First-principles data

* half-Heusler ZrRuTe (110): RPBE (remark: on (110), nearest to Ru) energy of N2's fragments side by side in RPBE 1.50 eV